Computed values

| Compound | Space group | Theory | Ac 6d contribution to N(EF) in states per eV per Ac atom | Ac 5f contribution to N(EF) in states per eV per Ac atom | Pt 5d contribution to N(EF) in states per eV per Pt atom | In 5s contribution to N(EF) in states per eV per In atom | In 5p contribution to N(EF) in states per eV per In atom |
|---|---|---|---|---|---|---|---|
| tetragonal InPt2AcLi | I-4m2 | r2SCAN | 0.45 | 0.095 | 0.17 | 0.077 | 0.44 |